DFT results

At the LDA level, In2AlN2As (Imm2, no. 44) shows a unit cell volume of 201.5 Å³ and a number of formula units Z of 2.
At the PBEsol level, hcp elemental tantalum (P63/mmc, no. 194) shows a volume of the conventional unit cell of 36.27 Å³ and a number of atoms in the cell of 2.
According to r2SCAN, Sr2BeO3 (C2/m) has a volume of the conventional unit cell of 316.8 Å³ and a number of formula units Z of 4.
At the PW91 level, cubic perovskite barium metastannate shows a unit cell volume of 72.45 Å³ and a number of formula units Z of 1.
At the TM level, TlBiF6 (R-3, no. 148) shows a unit cell volume (hexagonal axes) of 370.4 Å³, a number of formula units Z of 3 and a volume per atom of 15.43 Å³.
According to r2SCAN, Tl2SiF6 (P63mc) has a unit cell volume of 286.4 Å³ and a number of atoms in the cell of 18.
According to r2SCAN, BaHOBr (Pnma, no. 62) has a cell volume (16 atoms) of 351.0 Å³.
According to PET-OMat-S (machine-learned potential), Sr2MnPtO6 (P4/mmm) has a conventional cell volume of 125.7 Å³, a number of atoms in the cell of 10 and a volume per atom of 12.57 Å³.